Computed values

## full-Heusler Ni2ZrGa
RPA on RPBE's orbitals, for r2SCAN's lowest face results
E_surf (RPA): 1.87 J/m^2